Calculated properties

SiP (space group P-3m1), -1% (0001) biaxial strain / rev-vdW-DF2 / wavenumber of the lowest-lying optical phonon at the Brillouin zone centre (negative if imaginary) 106.6 cm-1 / lattice thermal conductivity (κxx + κyy + κzz)/3 at 300 K 60.91 W m⁻¹ K⁻¹ / κ_lat ⊥ c at 300 K 89.28 W m⁻¹ K⁻¹ / lattice thermal conductivity parallel to c (300 K) 4.168 W m⁻¹ K⁻¹ / average lattice thermal conductivity of the isotopically pure crystal at 300 K 62.40 W m⁻¹ K⁻¹
Sr2Ga2Ge (space group C2/m) / r2SCAN+D3(BJ)-ATM / density of states N(E) averaged over approximately EF ± 0.2 eV 0.310 states/eV per atom